First-principles data

| compound | space group | system | experiment | method | refractive index at λ = 589 nm from the Bethe–Salpeter equation |
|---|---|---|---|---|---|
| lithium niobate-type zinc metagermanate | - | - | - | HSE06+BSE | 2.038 |
| RaSr2Se3 | P-3m1 | +2% biaxial strain in the (11-20) plane | - | HSE06+BSE | 2.563 |
| rhombohedral GaS (gallium(II) sulfide) | R-3m | ε = -3% along [11-20], all other strain components zero | unstrained GaS (P63/mmc): refractive index = 2.715 (at 633 nm) | HSE06+BSE | 2.780 |
| AlN (aluminum nitride) | - | -1.5% (11-20) biaxial strain | unstrained AlN (P63mc): refractive index = 2.15 (at 413.3 nm) | HSE06+BSE | 2.199 |
| zinc-blende MgSe | F-43m | +3% biaxial strain in the (001) plane, other dimensions held | unstrained MgSe (rock salt, Fm-3m): refractive index = 2.44 (at 589 nm) | HSE06+BSE | 2.494 |
| Tl2CdZnF6 | P4/mmm | at 8 GPa | - | HSE06+BSE | 1.966 |